crystal, space group, theory, mean free path of conduction electrons at 300 K limited by lattice vibrations alone [nm], resistivity due to electron-phonon scattering at 300 K [micro-ohm cm]
Co2Pt3, I4/mmm, "phonons alone in PBEsol, with the spins held in order, at 300 K", 31.8, 4.26